Calculated properties

crystal; symmetry; case; functional; remark; result
triclinic AuSeO3Cl; P-1, triclinic; Li interstitial, Δμ from equilibrium with the host's decomposition products; r2SCAN+rVV10 with HSE06 band edges; further charges may be stable; ΔHf (EF = E_VBM + Eg/2) 0.44 eV
ZrRh5; Cmmm; -; r²SCAN; -; "G 120 GPa; Young's modulus (Y) 309 GPa; lateral contraction ratio ν 0.29; density ρ 11.4 g/cm^3; bulk modulus 241 GPa; universal anisotropy index (5G_V/GR + KV/KR − 6) 0.37"
tetragonal BiZn2Pd9; P4/mmm, tetragonal; -; r²SCAN; -; "avg. Bader vol. (Pd) 16.0 Å3; avg. Bader vol. (Zn) 11.3 Å3; avg. Bader vol. (Bi) 18.2 Å3"
orthorhombic AuBa2P; Cmcm, orthorhombic; -; r2SCAN+rVV10; -; "κph,a (300 K, r2SCAN BTE) 0.63 W/(m·K); phonon thermal conductivity along b at 300 K from r²SCAN Boltzmann transport calculations 0.54 W/(m·K); r2SCAN BTE lattice thermal conductivity along c at 300 K 0.78 W/(m·K); phonon mean free path at 50% cumulative lattice thermal conductivity at 300 K (BTE, r2SCAN) 2.6 nm; average lattice thermal conductivity κL at 300 K without isotope scattering (Boltzmann transport equation, r2SCAN) 0.65 W/(m·K); r2SCAN BTE 4ph share of heat-carrying phonon scattering at T = 300 K 14.1 %"